Computed values

Q: What does r²SCAN shifted to the HSE06 gap give for La4Hf3O12 [P-1, No. 2]?
A: The direct absorption onset at α = 1 μm⁻¹ is 5.65 eV, the calculated blueshift of the absorption onset from the bandgap is 0.38 eV, the direct absorption onset at α = 10 μm⁻¹ is 6.24 eV, the direct absorption coefficient at 589 nm is 0.00 per μm and the ideal solar cell efficiency for a 0.5 μm thick absorber with direct absorption only is 0.0 %.

Task: estimate the r²SCAN+rVV10 result for C12H28N6NiS2 [P-1, No. 2].
Answer: stiffness coefficient c44 4.7 GPa, stiffness coefficient c55 6.3 GPa, stiffness coefficient c66 7.8 GPa, stiffness coefficient c14 0.2 GPa, stiffness coefficient c15 -1.0 GPa and stiffness coefficient c16 2.3 GPa

Task: estimate the r2SCAN result for Sc2Cu2Zn3 [C2/m].
Answer: free-carrier plasma energy without interband screening 3.85 eV, smallest principal Drude plasma energy ħω_p 2.99 eV, position of the lowest plasmon resonance 13.19 eV, localized surface plasmon resonance quality factor −ε1/ε2 at 633 nm 0.45, total solar absorptance of an opaque surface 36 % and visible light transmittance of a 10 nm film 30 %

Task: estimate the r²SCAN+rVV10 result for amorphous Si58N30H12 at 2.165 g/cm³ (remark: a learned potential made the glass; this method failed its lab check; its conductivities tend to be low).
Answer: thermal conductivity (Allen-Feldman, 100 K) 0.370 W/m-K, thermal conductivity (Allen-Feldman, 150 K) 0.519 W/m-K, thermal conductivity (Allen-Feldman, 200 K) 0.614 W/m-K, thermal conductivity (Allen-Feldman, 250 K) 0.676 W/m-K, thermal conductivity (Allen-Feldman, 400 K) 0.769 W/m-K and thermal conductivity (Allen-Feldman, 500 K) 0.798 W/m-K

Q: What does r2SCAN give for the Mössbauer signal from 99Ru nuclei in La2Ru3Ge5 [Ibam, No. 72]?
A: The mean IS (vs. metallic Ru) is -0.45 mm/s.

Task: estimate the r2SCAN result for Nb6V2W [P-1, No. 2].
Answer: plasma energy ħω_p 3.95 eV, RMS Fermi velocity 3.33 ×10⁵ m/s, bulk resistivity × electron mean free path 11.7 ×10⁻¹⁶ Ω m², smallest intraband plasma frequency 3.61 eV, maximum plasma energy ħω_p 4.36 eV and resistivity × MFP along the best axis 9.52 ×10⁻¹⁶ Ω m²

Task: estimate the r²SCAN + spin-orbit coupling result for MnGeAsO [P4/nmm].
Answer: anisotropy constant K 1.37 MJ/m³ and MCA energy 0.57 meV per magnetic atom

Task: estimate the r2SCAN result for Sc3PbC [Pm-3m].
Answer: imaginary part of the interband dielectric function at 3 eV 15 and imaginary part of the interband dielectric function at 5 eV 8.1

Task: estimate the r2SCAN result for Ti8NiRh3 [P4/mmm, No. 123].
Answer: stiffness coefficient c11 299 GPa, stiffness coefficient c12 104 GPa, stiffness coefficient c13 119 GPa, stiffness coefficient c33 234 GPa, stiffness coefficient c44 92.1 GPa and stiffness coefficient c66 75.1 GPa

Task: estimate the r²SCAN+rVV10 result for Cs2Te2S [P2_1, No. 4].
Answer: bulk elastic modulus 15 GPa

Task: estimate the r2SCAN result for Sr2PtSn6 [Amm2, No. 38].
Answer: L* 79, a* 2, CIELAB b* (+ yellow, − blue) 5 and colour coordinate C* (CIELAB) 5

Q: What does PBEsol give for Pb4Hg2S5Se [P3m1, No. 156]?
A: The calculated Eg^dir is 0.335 eV.

Q: What does r2SCAN give for TlCu2SbS4 [P3_121, No. 152] (temperature: 300)?
A: The r2SCAN Boltzmann-transport lattice thermal conductivity κl along the best-conducting direction at 300 K is 0.76 W/m-K, the r2SCAN-BTE orientationally averaged lattice thermal conductivity at 300 K in the isotopically pure limit is 0.74 W/m-K, the fractional four-phonon contribution to the inverse lifetime of heat-carrying phonons at 300 K from Boltzmann transport theory at the r2SCAN level is 9.8 %, the phonon mean-free-path at a normalised accumulated thermal conductivity of 0.5 at 300 K (Peierls–Boltzmann equation, r²SCAN) is 39.0 nm, the lattice thermal conductivity along the a axis at 300 K from the Boltzmann transport equation with r2SCAN is 0.76 W/m-K and the BTE-calculated b-direction phonon thermal conductivity κph at 300 K in r2SCAN is 0.76 W/m-K.

Q: What does r²SCAN+rVV10 with HSE06 band edges give for a bilayer with ZrSSe on top of W0.25Mo0.75Te2 (remark: unreliable, as it has next to no gap)?
A: The barrier height for electrons going from W0.25Mo0.75Te2 to ZrSSe is -1.11 eV.

Q: What does r2SCAN give for amorphous HfO2 with a crystalline Al3Mo overlayer, interfacial oxygen 4.5 nm⁻² (remark: a learned potential made the glass; this method failed its lab check)?
A: The effective work function is 3.775 eV.

Task: estimate the r²SCAN + spin-orbit coupling result for Cu4SnP10 [R3m, No. 160] (remark: The undoped crystal's own electrons and holes change the coefficient by 10 μV/K or more up to 10¹⁸ per cm³ at 600 K and up to 10¹⁹ at 900 K, and the second set's often at heavier doping and lower temperature too. Those values, of which some even have their sign reversed, hang on the gap, and on giving electrons and holes the same relaxation time. r2SCAN usually makes a gap too narrow. HSE06 gives these bands a gap of 1.04 eV).
Answer: thermopower S (undoped, T = 300 K) -488 μV K⁻¹, thermopower S (undoped, T = 600 K) -312 μV K⁻¹ and thermopower S (undoped, T = 900 K) -234 μV K⁻¹

Task: estimate the r²SCAN+rVV10 result for TiSi2 (111) [Fddd] on top of tetragonal NaMgAs (001) (remark: this method failed a lab check: work of separation).
Answer: work of separation (WoS) 0.55 J/m²

Task: estimate the r²SCAN+rVV10 with HSE06 band edges result for H(i) in Cs2LiScCl6 [R-3m, No. 166] (in the growth that favours it most).
Answer: E_f(q = +1, EF = E_VBM) -0.96 eV, E_f(q = 0, EF = E_VBM) 3.33 eV and E_f(q = -1, EF = E_VBM) 6.74 eV

Q: What does r²SCAN+rVV10 give for Fr2PaBr6 [Fm-3m, No. 225]?
A: The magnetization is 0.034 T.

Task: estimate the r2SCAN result for BaZnTe2O7 [Ama2, No. 40].
Answer: lowest optical-branch frequency at the BZ center (negative for an imaginary mode) 60.21 cm⁻¹

Task: estimate the r2SCAN result for PtAgB2F8 [P-3m1].
Answer: D(E) averaged from about 0.4 eV below to about 0.4 eV above EF 0.492 states/eV per atom

Q: What does r²SCAN+rVV10 with HSE06 band edges give for cubic TaN (100)/wurtz-stannite Cu2HgSiS4 (010) (remark: this method failed a lab check: a barrier's change between two metals on one substrate)?
A: The n-type SBH is 0.76 eV and the p-type SBH is 0.88 eV.

Q: What does r²SCAN with HSE06 band edges give for GaN (10-10) contacted by YCu5 (remark: this method failed its lab check)?
A: The n-type SBH is 1.03 eV and the p-type SBH is 2.13 eV.

Q: What does WC give for Rb2TlRhF6 [Fm-3m, No. 225]?
A: The calculated VBM–CBM gap is 1.9 eV.